First-principles data

HSE06+SOC gives electrons in Ga2Te2S in Imm2 a highest power factor normalised by the relaxation time at 300 K with a Seebeck coefficient of magnitude no less than 100 microvolts per K of 7.5 ×10¹⁰ W/(m K² s) and a highest power factor normalised by the relaxation time at 600 K with a Seebeck coefficient of magnitude no less than 100 microvolts per K of 57 ×10¹⁰ W/(m K² s).

r2SCAN+U gives triclinic Fe3AgCs2F12 in #2 a hole effective mass along a direction 9° from [11−1] of 7.4 m0 and a hole effective mass along a direction 10° from [1−1−1] of 37 m0.